DFT-r2SCAN run on Cr6V5Ti in Immm finished: occupation n_3d per Ti atom = 2.9, occupied Ti 3d band centre relative to EF = -1.78 eV, occupation n_3d per V atom = 3.9, occupied V 3d band centre relative to EF = -1.49 eV, occupation n_3d per Cr atom = 5.2, occupied Cr 3d band centre relative to EF = -1.62 eV
DFT-r2SCAN run on Cu6Pd12Sb in R-3 finished: occupation n_4d per Pd atom = 9.4, occupied Pd 4d band centre relative to EF = -2.65 eV, occupation n_3d per Cu atom = 9.8, occupied Cu 3d band centre relative to EF = -2.12 eV, occupation n_5s per Sb atom = 1.5, occupied Sb 5s band centre relative to EF = -10.54 eV
DFT-r2SCAN run on HfInMnS3 in Cmcm finished: occupation n_3d per Mn atom = 5.5, occupied Mn 3d band centre relative to EF = -3.56 eV, occupation n_5s per In atom = 1.7, occupied In 5s band centre relative to EF = -4.56 eV, occupation n_5p per In atom = 1.3, occupation n_5d per Hf atom = 2.8
DFT-r2SCAN run on GaZnIrCa in Cmc2_1 finished: occupation n_5d per Ir atom = 8.5, occupied Ir 5d band centre relative to EF = -2.52 eV, occupation n_3d per Zn atom = 10, occupied Zn 3d band centre relative to EF = -7.27 eV, occupation n_4s per Ga atom = 1.5, occupied Ga 4s band centre relative to EF = -6.67 eV
DFT-r2SCAN run on Ti6CrS12 in C2/m finished: occupation n_3d per Cr atom = 4.8, occupied Cr 3d band centre relative to EF = -2.91 eV, occupation n_3d per Ti atom = 2.7, occupied Ti 3d band centre relative to EF = -3.54 eV, occupation n_3p per S atom = 4.6, occupied S 3p band centre relative to EF = -3.74 eV
DFT-r2SCAN run on Ag2MgBa3 in P4/mmm finished: occupation n_5p per Ba atom = 6.0, occupied Ba 5p band centre relative to EF = -14.34 eV, occupation n_4d per Ag atom = 9.9, occupied Ag 4d band centre relative to EF = -4.85 eV
DFT-r2SCAN run on CaNa2F4 in I4_1/amd finished: occupation n_2p per F atom = 5.8, centre of gravity of the occupied F 2p states with respect to the top of the valence band = -0.84 eV
DFT-r2SCAN run on La8CoIrPt2 in P2/m finished: occupation n_5d per Ir atom = 7.9, occupied Ir 5d band centre relative to EF = -2.93 eV, occupation n_5d per Pt atom = 8.8, occupied Pt 5d band centre relative to EF = -3.92 eV
DFT-r2SCAN run on GaAu3La2 in Pmm2 finished: occupation n_5d per La atom = 2.1, occupied La 5d band centre relative to EF = -2.70 eV, occupation n_4f per La atom = 0.2, occupied La 4f band centre relative to EF = -2.05 eV, occupation n_5d per Au atom = 9.6, occupied Au 5d band centre relative to EF = -4.87 eV
DFT-r2SCAN run on AlGaPt6Ba2 in R-3m finished: occupation n_4p per Ga atom = 2.4, occupied Ga 4p band centre relative to EF = -3.59 eV, occupation n_3p per Al atom = 2.3, occupied Al 3p band centre relative to EF = -3.29 eV
DFT-r2SCAN run on MnTi8Si2 in Immm finished: occupation n_3d per Ti atom = 3.0, occupied Ti 3d band centre relative to EF = -1.60 eV, occupation n_3d per Mn atom = 6.0, occupied Mn 3d band centre relative to EF = -1.92 eV, occupation n_3p per Si atom = 3.3, occupied Si 3p band centre relative to EF = -3.38 eV
r2SCAN+rVV10 run on Mo3Rb2As3 in P-6m2 finished: occupation n_4p per As atom = 3.9, occupied As 4p band centre relative to EF = -2.46 eV